{"formula": "YPaSe4", "sg": "No. 12", "case": "at 600 kelvin", "xc": "r2SCAN+rVV10", "lattice thermal conductivity (k_L) [W m-1 K-1]": 3.0, "monoisotopic lattice thermal conductivity [W m-1 K-1]": 3.0, "phonon thermal conductivity for a grain size of 100 nm [W m-1 K-1]": 2.1, "lattice thermal diffusivity [mm²/s]": 2.2, "C_V per unit volume [MJ/(m³ K)]": 1.36, "heat-capacity-weighted anharmonic phonon linewidth as a percentage of frequency": 2.5}